the RPA on the rivals' mixture (on r2SCAN's orbitals) gives monoclinic Se₅S [No. 15] an energy relative to the competing phase assemblage in the random-phase approximation of 41 meV atom⁻¹.